DFT results

Within r2SCAN, Sc2Ru3RhAl4 in P4/mmm is found to have a volume of the unit cell (10 atoms) of 148.4 Å³.
Within r2SCAN, Pb₂Hg₂Zr₅C₂N₂ in P-3m1 is found to have a unit cell volume of 229.6 Å³, a number of atoms in the cell of 13 and a volume per atom of 17.66 Å³.
InPdIr in C2/m was studied in SG4, where its unit-cell volume (Z = 4) equals 190.9 Å³ and its volume per atom equals 15.91 Å³.
Cu₄Zr₂Mg₃ in P-3m1 was studied in r2SCAN, where its volume of the unit cell equals 149.8 Å³ and its number of formula units Z equals 1.
Within r2SCAN, Sr3Zr2O6 in Cmc21 is found to have a volume of the conventional unit cell of 711.5 Å³ and a number of formula units Z of 4.
Within HSE06+D3(BJ), C₄H₆O in C2/c is found to have a volume of the conventional unit cell of 1165 Å³ and a number of formula units Z of 12.
Within r2SCAN, garnet-type In₂Ca₃Ge₃O₁₂ is found to have a unit cell volume (160 atoms) of 2002 Å³.
Pb3SrTa2O9 in P-3m1 was studied in r2SCAN, where its conventional cell volume equals 236.3 Å³ and its number of atoms in the cell equals 15.
Within PBEsol, Hg₂Cd₂SeS₂Te in Pm is found to have a volume of the conventional unit cell (8 atoms) of 224.3 Å³ and a volume per atom of 28.04 Å³.
TiO₂ (titania) in Pmmn was studied in PBE, where its volume of the conventional unit cell equals 77.52 Å³ and its number of atoms in the cell equals 6.
AlWO₄ in P2₁/c was studied in PBEsol, where its volume of the conventional unit cell (Z = 2) equals 121.8 Å³.
Ga₂NP in R3m was studied in PBEsol, where its conventional cell volume (hexagonal axes) equals 186.6 Å³ and its number of formula units Z equals 3.
Th₂N₂Te in I4/mmm was studied in r2SCAN+rVV10, where its unit cell volume (Z = 2) equals 218.6 Å³ and its volume per atom equals 21.86 Å³.
ZnMnCr₂N in Amm2 was studied in r2SCAN, where its unit cell volume equals 125.4 Å³, its number of formula units Z equals 2 and its volume per atom equals 12.54 Å³.
Within r2SCAN+D3(BJ), ZrMo₃S₈ in P-6m2 is found to have a cell volume of 226.5 Å³ and a number of formula units Z of 1.
Within SCAN+rVV10, bismuthinite (bismuth trisulfide) is found to have a volume of the conventional unit cell (Z = 4) of 502.3 Å³ and a volume per atom of 25.11 Å³.